Simulation summary

When W2S3Se (P3m1, no. 156) is calculated with PBE+D3(BJ), the unit-cell volume is 107.9 Å³, the number of formula units Z is 1 and the volume per atom is 17.99 Å³.
We ran PBE on CsRhSn4 (I4/mcm, no. 140) and found that its unit-cell volume is 790.3 Å³, its number of atoms in the cell is 24 and its volume per atom is 32.93 Å³.
When LiNbO3-type ZnPbO3 is calculated with PBEsol, the unit-cell volume (hexagonal axes, 30 atoms) is 366.3 Å³.
When Ba2CeLuO6 (Pm, no. 6) is calculated with r2SCAN, the unit-cell volume (20 atoms) is 340.6 Å³.
When Y3Ni6N (Pmn21) is calculated with r2SCAN, the unit-cell volume is 614.0 Å³ and the number of atoms in the cell is 40.
We ran r²SCAN+rVV10 on CaLa4O2N3 (R-3m, no. 166) and found that its unit-cell volume (hexagonal axes, Z = 3) is 518.4 Å³ and its volume per atom is 17.28 Å³.
When Y4SbS3 (Cmmm) is calculated with rSCAN, the unit-cell volume is 371.5 Å³ and the number of atoms in the cell is 16.
When ScTiCu4In2 (P4/mmm, no. 123) is calculated with OFR2, the unit-cell volume (8 atoms) is 121.9 Å³ and the volume per atom is 15.24 Å³.